{"formula": "(TaxRu1−x)2O5 (x = 0.875)", "sg": "C2/c", "case": "substitutionally disordered alloy", "xc": "DFT-HSE06", "calculated electronic band gap [eV]": 2.58}
{"formula": "KNiIO6", "sg": "P312", "xc": "DFT-HSE06", "calculated electronic band gap [eV]": 3.28}
{"formula": "cubic Sr4MnSn3O12", "sg": "Im-3m", "xc": "DFT-HSE06", "calculated electronic band gap [eV]": 3.24}
{"formula": "SrLaCo", "sg": "Cmcm", "xc": "DFT-HSE06", "calculated electronic band gap [eV]": 0.00}
{"formula": "rhombohedral TlMn3(CO3)4", "sg": "R32", "xc": "DFT-HSE06", "calculated electronic band gap [eV]": 0.73}
{"formula": "orthorhombic GeSi6C", "sg": "Amm2", "case": "+1.5% uniaxial deformation along [001], cell otherwise fixed", "xc": "optB88-vdW", "calculated electronic band gap [eV]": 0.00}
{"formula": "rhombohedral ZnTiO3", "sg": "R-3c", "experiment": "ZnTiO3 (R-3): band gap = 3.06 eV", "xc": "GW (G₀W₀@r2SCAN)", "calculated electronic band gap [eV]": 4.15}
{"formula": "orthorhombic CsPbBr3(100) surface", "sg": "Cmcm", "case": "film thickness 8.9 Å", "xc": "DFT-HSE06", "calculated electronic band gap [eV]": 3.58}
{"formula": "orthorhombic Ta2PtPd", "sg": "Cmmm", "case": "+1% biaxial strain parallel to (001)", "xc": "DFT-HSE06", "calculated electronic band gap [eV]": 0.00}
{"formula": "monoclinic CaCoF5", "sg": "C2/c", "xc": "DFT-HSE06", "calculated electronic band gap [eV]": 4.37}
{"formula": "tetragonal Cs3Ca2F7", "sg": "I4/mmm", "xc": "DD-r2SCANH with spin-orbit coupling", "calculated electronic band gap [eV]": 11.39}
{"formula": "orthorhombic ordered Sn0.5Ge0.5", "sg": "Pmm2", "xc": "AM05", "calculated electronic band gap [eV]": 0.00}
{"formula": "tetragonal Ba4Ge3O10", "sg": "I4/mmm", "case": "in the unit cell of Ba4Sn3O10", "xc": "DFT-HSE06", "calculated electronic band gap [eV]": 1.24}
{"formula": "orthorhombic RbAuPuS3", "sg": "Cmcm", "xc": "DFT-HSE06", "calculated electronic band gap [eV]": 1.35}
{"formula": "cubic Fe3Al", "sg": "Fm-3m", "case": "+2% biaxial strain parallel to (001)", "experiment": "unstrained Fe3Al (Fm-3m): band gap = 0 eV (metallic, no gap)", "xc": "HSE12s", "calculated electronic band gap [eV]": 0.00}
{"formula": "C2N2Se4", "sg": "P21/c", "xc": "HISS", "calculated electronic band gap [eV]": 3.15}
{"formula": "alpha-SeO2", "case": "-2% biaxial strain parallel to (001)", "xc": "vdW-DF-cx", "calculated electronic band gap [eV]": 3.49}
{"formula": "trigonal ordered Mg0.5Zn0.5O", "sg": "P3m1", "case": "-2% biaxial strain parallel to (0001)", "experiment": "Mg0.5Zn0.5O (alloy): band gap = 4.5 eV (film)", "xc": "r2SCAN0", "calculated electronic band gap [eV]": 4.36}
{"formula": "monoclinic NaCaBe2(BO3)2F", "sg": "Cc", "xc": "DFT-HSE06", "calculated electronic band gap [eV]": 7.02}
{"formula": "rhombohedral KPbCo2Br8", "sg": "R-3", "xc": "DFT-HSE06", "calculated electronic band gap [eV]": 0.17}
{"formula": "monoclinic Tl2ThTe3", "sg": "P2_1/m", "xc": "DFT-HSE06", "calculated electronic band gap [eV]": 1.16}
{"formula": "orthorhombic Zr6RuN4", "sg": "Cmcm", "xc": "DFT-HSE06", "calculated electronic band gap [eV]": 0.00}
{"formula": "monoclinic BaSrCe2O6", "sg": "P2_1/m", "xc": "DFT-HSE06", "calculated electronic band gap [eV]": 4.17}
{"formula": "CaCuPtSi2", "sg": "I-4m2", "case": "+2.4% biaxial strain in the (001) plane", "xc": "DFT-HSE06", "calculated electronic band gap [eV]": 0.00}
{"formula": "orthorhombic LaRhGa2", "sg": "Cmmm", "xc": "DFT-r2SCAN", "calculated electronic band gap [eV]": 0.00}
{"formula": "trigonal BaSrZn2O2Se2", "sg": "P3m1", "xc": "GW (G₀W₀@r2SCAN)", "calculated electronic band gap [eV]": 3.63}
{"formula": "trigonal Zn3Ga3Te2SeI3", "sg": "P31m", "case": "in the unit cell of Hg3Ga3Te2SeI3", "xc": "HSE06+D3", "calculated electronic band gap [eV]": 1.88}
{"formula": "MgIn2Se4", "sg": "I-4", "xc": "DFT-HSE06", "calculated electronic band gap [eV]": 2.30}
{"formula": "rhombohedral CePa2O7", "sg": "R-3m", "xc": "DFT-HSE06", "calculated electronic band gap [eV]": 3.14}
{"formula": "cubic Hf3N4", "sg": "I-43d", "experiment": "band gap = 1.8 eV (cubic (c-Hf3N4))", "xc": "GW (G₀W₀@r2SCAN)", "calculated electronic band gap [eV]": 1.62}
{"formula": "orthorhombic AlGeP", "sg": "Imm2", "xc": "DFT-HSE06", "calculated electronic band gap [eV]": 1.65}
{"formula": "tetragonal Mg2CdZnTe4", "sg": "I-4", "xc": "DFT-r2SCAN", "calculated electronic band gap [eV]": 2.24}